Task: estimate the DFT (r2SCAN) result for Ba₃RhO₅ (#127).
Answer: Curie temperature 39 K, mean-field estimate of the ordering temperature 50 K, paramagnetic Curie–Weiss temperature 50 K, width of the magnon spectrum 17 meV, stiffness constant D in the magnon dispersion E = Dq² 55 meV Å² and exchange stiffness constant 0.41 pJ/m

Task: estimate the DFT (r2SCAN) result for YCo₂RuGa₄ (#166).
Answer: D(EF) 0.41 per eV per atom

Q: What does DFT (r2SCAN) give for Se in place of P at the interface of Au(001) on InP(001) (1.43×10¹⁴ per cm²) (remark: the Fermi level reaches a band edge; a lone dopant may differ; an idealized interface; this method failed its lab check on Si and Ge)?
A: The ΦBn is 0.04 eV and the Schottky barrier height to p-type material, φBp is 0.99 eV.

Q: What does DFT (r2SCAN) give for Rh₂O₃(II)?
A: The ion-clamped dielectric constant (r²SCAN) is 14.79.

Q: What does r²SCAN+rVV10 give for K₂TeI₂Cl₄ (#87)?
A: The hole eff. mass (ab plane) is 1.3 m0 and the effective hole mass along the crystallographic c axis is 0.98 m0.

Q: What does DFT (r2SCAN) give for palmierite-type Pb₃V₂O₈?
A: The V–O nearest-neighbor distance is 1.69 angstrom and the Pb–O nearest-neighbor distance is 2.40 angstrom.

Q: What does rev-vdW-DF2 give for VPt₂S₆ (#164) (2 GPa)?
A: The volumetric strain is -4.488 %.

Q: What does r²SCAN+rVV10 give for TiGe₂(010) covered by ScS(100)?
A: The work of separation W_sep is 1.10 J/m2, the shortest interatomic distance across the interface is 2.76 angstrom and the contact potential difference Φ(ScS) − Φ(TiGe₂) is -1.89 eV.

Q: What does DFT (r2SCAN) give for CaAu8In3 (R3m)?
A: The worst-axis ρ0λ is 15.9 ×10⁻¹⁶ Ω m².

Task: estimate the DFT (PBEsol) result for PdCu₂In₂ (#166) (remark: without LO-TO splitting).
Answer: highest phonon wavenumber at q = 0 (without LO–TO splitting) 181 1/cm

Q: What does r²SCAN with HSE06 band edges give for interstitial O in orthorhombic CaZrO3 (Pnma) (in the growth that favours it most)?
A: The formation energy E_f of the defect with charge +1 for a Fermi level at the top of the valence band is 1.30 eV, the formation energy E_f of the defect with charge 0 for a Fermi level at the top of the valence band is 2.17 eV and the formation energy E_f of the defect with charge -1 for a Fermi level at the top of the valence band is 5.08 eV.

Task: estimate the hybrid DFT (HSE06) result for EuVO₂(SeO₃)₂ (#2).
Answer: calculated minimum direct band gap 2.56 eV